Simulation summary

At the r²SCAN level, diffusion of the O_Si-V_Si complex in elemental silicon (Si) (diamond-cubic, q=-1, unpaired electrons: 1) (remark: The program warned of excitonic_instability at the lowest form or on the highest hop, so an electronic state may not be the lowest; In HSE06 the form with 3 unpaired electrons is 0.09 eV lower, and its own barrier is 2.28 eV; this method missed its lab check) shows a migration energy for three-dimensional diffusion of 1.73 eV. At the r²SCAN level, Hf4CoNiAs2 (space group Pm, No. 6) shows a Co spin moment magnitude (with SOC) of 0.85 μ_B. At the r2SCAN+rVV10 with HSE06 band edges level, the bismuth selenide/tungsten disulfide vdW heterojunction (remark: this method failed a lab check: barrier for holes) shows a ΔE_v (bottom layer relative to the top layer) of 0.434 eV. According to r²SCAN, Sr2LuBiO6 (space group P2_1/c, No. 14) has a ΔE(VB1–VB2) of 0.00 eV. At the r²SCAN level, K4LiCu3F12 (space group Im-3m) shows a m*_DOS (electrons) of 1.2 m_0, a conduction band effective density of states N_c at room temperature of 3.2e+19 cm⁻³, an energy offset of the next same-spin conduction band of 0.40 eV, a valence-band hole effective mass of 0.73 m_0, a hole density-of-states effective mass of 4.0 m_0 and an effective DOS N_v (T = 300 K) of 2e+20 cm⁻³. At the r2SCAN+rVV10 with HSE06 band edges level, interstitial H in MgCd3Te4 (space group P-43m) shows a zero-phonon line energy E_ZPL for capture of an electron by the defect with charge 0 of 1.27 eV, a relaxation energy for electron capture in charge state 0 of 0.99 eV, an average phonon energy ⟨ħω⟩ for electron trapping at a defect of charge 0 of 42 meV and a classical electron capture barrier ΔE_b (initial charge 0) of 0.02 eV. According to r2SCAN and r2SCAN+rVV10, barium trisulfide (BaS3) (space group P2_12_12, No. 18) has a maximum polar-mode LO frequency ω_LO of 463 1/cm. According to r²SCAN, SrCaZn10 (space group Pmmm, No. 47) (remark: metallic, and in good metals electrons carry most of the heat) has a K/G of 1.65, a longitudinal sound velocity of 4.49 km/s, a transverse elastic wave velocity v_t of 2.60 km/s, an average speed of sound of 2.89 km/s, a characteristic Debye temperature Θ of 331 K and a minimum lattice thermal conductivity of 0.80 W m-1 K-1.